DFT results

* Rb₂AgF₃ (C2/c, No. 15): r2SCAN formation energy -2.3 eV per atom
* FrPbAs (R3m, No. 160): r²SCAN+rVV10 formation energy -0.4 eV per atom